Calculated properties

Compound, Space group, Case, Theory, Result, expt.
La4P3Cl, Cmmm, -, r²SCAN+rVV10, D(EF) 0.37 per eV per atom, -
InNiY, Pnma, -, r2SCAN, nearest-neighbour bond length d(Ni–In) 2.65 Å; nearest-neighbour bond length d(Y–Ni) 2.86 Å, -
ordered LiTa0.5Nb0.5O3, R3, -, r2SCAN, hull distance 2 meV atom⁻¹; cohesive energy 6.33 eV/atom; mass density 6.05 g/cc; heat of formation with spin-orbit effects included -2.868 eV/atom, -
Pt8Pd2Co, C2/m, -, r²SCAN+SOC, μ₀H_K 6.3 T; κ (magnetic hardness) 3.07; BH_max limit 22 kJ/m³; spin magnetization μ₀M 0.33 T, -
InNiSm, P-62m, -, r2SCAN, imaginary dielectric function ε2 (interband only) at 0.5 eV 48; imaginary dielectric function ε2 (interband only) at 0.75 eV 34; imaginary dielectric function ε2 (interband only) at 1 eV 32; imaginary dielectric function ε2 (interband only) at 1.25 eV 21; imaginary dielectric function ε2 (interband only) at 1.5 eV 21; imaginary dielectric function ε2 (interband only) at 2 eV 23, -
Te2SO7, Pmn21, -, r²SCAN+rVV10 and r²SCAN, vibrational frequency with the highest IR intensity 601 cm-1; IIR of the strongest band 1079 km/mol; total integrated IR intensity 10113 km/mol; maximum polar LO phonon wavenumber 1197 cm-1, -
Ba2B2O5, P21/c, "(100) surface, ending in O over Ba and O, from the bulk band edges", r2SCAN, surface electron affinity -0.17 eV, -
MnLi5Br8, Cmmm, -, r²SCAN+SOC, MAE density 0.22 MJ/m³; magnetocrystalline anisotropy (MCA) 0.45 meV per magnetic atom, -
Al2Au2MgLa, P-3m1, -, r2SCAN, Al 3p PDOS per atom integrated over occupied states 2.7; centre of gravity of the occupied Al 3p states with respect to the Fermi energy -2.84 eV, -
Pt2TlS3, P-3m1, -, r2SCAN, vibrational Helmholtz free energy at 50 K 35 meV atom⁻¹; vibrational Helmholtz free energy at 100 K 30 meV atom⁻¹; vibrational Helmholtz free energy at 200 K 9 meV atom⁻¹; vibrational Helmholtz free energy at 298 K -23 meV atom⁻¹; vibrational Helmholtz free energy at 600 K -160 meV atom⁻¹; vibrational Helmholtz free energy at 1000 K -401 meV atom⁻¹, -
Sc4CoRh2, R-3m, -, r2SCAN, largest local spin moment inside an integration sphere 1.12 Bohr magnetons, -
α-alane (AlH3), -, -, BLYP, ΔHf -0.12 eV/atom, formation enthalpy -11 kJ/mol